Computed values

We ran r²SCAN on Zn$_{2}$AuAg$_{2}$Cu$_{2}$ (space group C2/m) and found that its volume-normalised absorption cross-section of a small spherical particle in water over 400–700 nm is 27 μm²/μm³ and its volume-normalised absorption cross-section of a small spherical particle in water over 700–1350 nm is 0.94 μm²/μm³.
We ran r²SCAN on Pt$_{8}$Ti (space group I4/mmm) and found that its vibrational free energy at 50 K is 24 meV per atom, its vibrational free energy at 100 K is 19 meV per atom, its vibrational free energy at 200 K is -4 meV per atom, its vibrational free energy at 298 K is -38 meV per atom, its vibrational free energy at 600 K is -187 meV per atom and its vibrational free energy at 1000 K is -445 meV per atom.
When IrHgRbCl$_{6}$ (space group P312) is calculated with r2SCAN+rVV10 shifted to the HSE06 gap, the lowest photon energy with direct absorption coefficient α$_{dir}$ ≥ 1 μm⁻¹ is 3.57 eV, the calculated optical absorption onset relative to E$_{g}$ is 0.19 eV, the lowest photon energy with direct absorption coefficient α$_{dir}$ ≥ 10 μm⁻¹ is 3.64 eV, the direct-transition absorption coefficient α(589 nm) is 0.00 per μm and the ideal solar cell efficiency η (thickness L = 0.5 μm, direct absorption) is 0.9 %.
We ran r2SCAN+rVV10 on ThAu$_{2}$K$_{2}$Te$_{4}$ (space group C2/m) and found that its average electron effective mass is 0.46 m_0.
We ran r²SCAN on Sc3ZrCo (space group C2/m) and found that its maximum ρλ over the transport axes is 29.6 ×10⁻¹⁶ Ω m² and its spin polarization P of the electric current is -4 %.
When TcNiF$_{6}$ (space group R$\bar{3}$) is calculated with r2SCAN+U, the energy above hull (E$_{hull}$) is 0.0 meV per atom and the crystal density is 4.44 g/cm^3.
We ran HSE06 + spin-orbit coupling on holes in ZnPSeS$_{2}$ (space group C2/m) and found that its peak thermoelectric power factor per relaxation time at 300 K is 14 ×10¹⁰ W/(m K² s), its peak thermoelectric power factor per relaxation time at 600 K is 27 ×10¹⁰ W/(m K² s) and its peak thermoelectric power factor per relaxation time at 900 K is 38 ×10¹⁰ W/(m K² s).
We ran r2SCAN+rVV10 on CdSiN$_{2}$ (space group I$\bar{4}$2d) and found that its B$_{0}$ is 196 GPa.
When CeSi$_{3}$N$_{5}$ (space group P2$_{1}$2$_{1}$2$_{1}$) is calculated with r²SCAN, the nearest-neighbour bond length d(Si–N) is 1.68 angstrom and the nearest-neighbour bond length d(Ce–N) is 2.40 angstrom.
When CsY(SeO3)Cl2 (space group P21/c) is calculated with r2SCAN and r2SCAN+rVV10, the high-frequency relative permittivity is 2.75, the ionic dielectric constant is 4.27, the refraction index is 1.66, the birefringence Δn is 0.084, the reflectivity below the band gap is 0.061 and the α$_{el}$ is 17.3 Å³ per formula unit.
We ran r²SCAN on the (0001) face of beta-Nb$_{2}$C (terminated by a half layer of C over 3 Nb) and found that its half the trace of the surface stress tensor (tensile positive) is 1.7 N/m.
When InPtZrLi (space group F$\bar{4}$3m) (-1% equibiaxial strain in (001)) is calculated with vdW-DF3-opt2, the calculated band-gap energy is 1.12 eV.
When amorphous Al50Sc50 oxide is calculated with r2SCAN+rVV10 (remark: a learned potential made the glass), the specific heat capacity in the harmonic approximation at 500 K is 0.897 J/g·K and the specific heat capacity in the harmonic approximation at 600 K is 0.936 J/g·K.
When GaGd$_{3}$O (space group Pm$\bar{3}$m) is calculated with HSE12s (remark: not the ground state), the calculated band-gap energy is 0.00 eV.
We ran r²SCAN on Sr2AgIn (space group P21/m) and found that its intensity reflection coefficient at 450 nm is 41 %, its intensity reflection coefficient at 550 nm is 53 %, its intensity reflection coefficient at 633 nm is 61 % and its intensity reflection coefficient at 650 nm is 62 %.
We ran r2SCAN+rVV10 on CoIr$_{2}$Ti$_{4}$ (space group R$\bar{3}$m) and found that its ΔH$_{f}$ is -0.66 eV/atom.
When FeCoNiF$_{6}$ (space group P4$_{2}$nm) is calculated with r2SCAN+U, the avg. Bader vol. (Ni) is 8.9 Å³, the avg. Bader vol. (Co) is 9.3 Å³, the avg. Bader vol. (Fe) is 9.7 Å³ and the avg. Bader vol. (F) is 12.9 Å³.
When TaNi4Ga (space group C2/m) is calculated with r²SCAN, the size of the Ga NMR quadrupolar coupling C$_{Q}$ is 12.6 MHz and the highest pure quadrupole resonance frequency of gallium is 6.35 MHz.
When MgCu2SiSe3Te (space group Cm) is calculated with GGA-PBEsol, the volume per atom is 22.9 Å³ per atom.
When holes in AlSbO$_{4}$ (space group Cmmm) is calculated with r2SCAN + spin-orbit coupling, the thermopower at 300 K for a doping level of 1e+18 cm⁻³ is 532 μV K⁻¹, the thermopower at 300 K for a doping level of 1e+19 cm⁻³ is 336 μV K⁻¹, the thermopower at 300 K for a doping level of 1e+20 cm⁻³ is 154 μV K⁻¹ and the thermopower at 300 K for a doping level of 1e+21 cm⁻³ is 45 μV K⁻¹.
When Mg4IrPdSi2 (space group P-6m2) is calculated with r²SCAN, the second-order elastic constant C$_{11}$ is 243 GPa, the second-order elastic constant C$_{12}$ is 103 GPa, the second-order elastic constant C$_{13}$ is 37.7 GPa, the second-order elastic constant C$_{33}$ is 145 GPa and the second-order elastic constant C$_{44}$ is 64.1 GPa.
In the lab, FePO4 (phase not stated) shows a formation enthalpy of -1297 kJ/mol. When FePO$_{4}$ (space group Pbca) is calculated with r2SCAN+U, the ΔH$_{f}$ is -2.17 eV/atom.
When BiSnPd$_{5}$ (space group P4/mmm) is calculated with r²SCAN, the lightness (L*) is 84, the color coordinate a* is 2, the CIELAB b* (+ yellow, − blue) is 7 and the C* (CIELAB color) is 7.
When TiBa$_{2}$LiO$_{6}$ (space group Fm$\bar{3}$m) is calculated with SOGGA (remark: doubtful), the lowest optical-branch frequency at the BZ center (negative for an imaginary mode) is 115.6 cm^-1.